Mg2Ni3Si (R-3m), Ni migration by the vacancy mechanism, path: the easiest
functional: r2SCAN on a learned potential's paths
migration barrier: 1.44 eV